According to r2SCAN, the Zn3Fe/HfO2 interface (remark: a learned potential made the glass) has a work function Φ of the detached electrode of 4.091 eV and a work of separation with slabs frozen at the interface geometry of 0.987 J/m².
At the r2SCAN level, the crystalline WN/HfSiO4 interface, with 2 interfacial O atoms per nm² (remark: a learned potential made the glass) shows a work function Φ of the detached electrode of 4.871 eV and a work of separation with slabs frozen at the interface geometry of 2.140 J/m².
According to r2SCAN, Ir3Ti on amorphous ZrO2 (remark: a learned potential made the glass) has a work function Φ of the detached electrode of 4.35 eV and a work of separation with slabs frozen at the interface geometry of 2.54 J/m².
According to r2SCAN, Co3In on amorphous HfO2 (remark: a learned potential made the glass) has a work function Φ of the detached electrode of 4.223 eV and a work of separation with slabs frozen at the interface geometry of 0.603 J/m².
According to r2SCAN, the Al3W/Al2O3 interface (remark: a learned potential made the glass) has a work function Φ of the detached electrode of 4.223 eV and a work of separation with slabs frozen at the interface geometry of 1.502 J/m².